DFT results

We ran r2SCAN-L on Cu₃PS₄ (Pmn2₁) and found that its cell volume (Z = 2) is 277.4 Å³.

We ran GGA-PBEsol on cubic BaF2 (Fm-3m) and found that its conventional cell volume is 230.5 Å³ and its number of atoms in the cell is 12.

When Sc₈B₈N₃Cl (P3m1) is calculated with r²SCAN, the cell volume V is 224.2 Å³ and the number of atoms in the cell is 20.

When SnSi₂ (Pm) is calculated with r²SCAN, the cell volume V is 295.8 Å³, the number of atoms in the cell is 12 and the volume per atom is 24.65 Å³.

When SnGeF₆ (P312) is calculated with r2SCAN+rVV10, the cell volume V is 115.3 Å³ and the number of formula units Z is 1.

When Sc₂BiO₂ (I4/mmm) is calculated with LDA, the unit cell volume is 162.1 Å³, the number of atoms in the cell is 10 and the volume per atom is 16.21 Å³.

When HfSi₅C₆ (P3m1) is calculated with GGA-PBEsol, the cell volume (Z = 1) is 134.0 Å³.

We ran GGA-PBE on Pd4GeSi (P-6) and found that its unit cell volume (18 atoms) is 268.6 Å³.